First-principles data

Hf9Co6Sb10 (P-4, no. 81); r²SCAN+rVV10; K0 117 GPa